According to r2SCAN with independent particles and HSE06's gap, rhombohedral Ag3BO3 (silver orthoborate) (R-3c, no. 167) (gap: HSE06, wavelength: 589, thickness: 500) has a spread of the absorption onset energy E_onset between polarisations of 0.27 eV, an optical absorption coefficient α at 589 nm of 0.00 per μm, a theoretical maximum solar cell efficiency for a film 500 nm thick of 4.8 % and an IPA optical dielectric constant of 4.60.